In3BiS2SeTe3 (Imm2, No. 44) by MACE-MPA-0 (machine-learned potential) → cell volume V (Z = 2) 567.9 Å³